Calculated properties

| compound | symmetry | case | functional | result |
|---|---|---|---|---|
| SnPd$_6$Fe | Fm-3m | - | DFT (r2SCAN) | enthalpy of formation -0.3 eV atom⁻¹ |
| SnMg$_2$SiP$_4$ (001) surface | I-4 | terminated by half a layer of MgSn, with 2 P beneath, from the bulk band edges | hybrid DFT (HSE06) | CBM depth below vacuum 3.7 eV |
| Co$_2$NiLi$_3$O$_6$ | C2/m | - | r2SCAN+U | electron effective mass 2.50 mₑ |
| LaMgIrZn2 | Imm2 | - | DFT (r2SCAN) | lanthanum 5d occupation number per atom 2.5; band center ε_5d − E$_F$ of occupied La states -2.66 eV; lanthanum 4f occupation number per atom 0.2; band center ε_4f − E$_F$ of occupied La states -1.78 eV; iridium 5d occupation number per atom 8.4; band center ε_5d − E$_F$ of occupied Ir states -2.47 eV |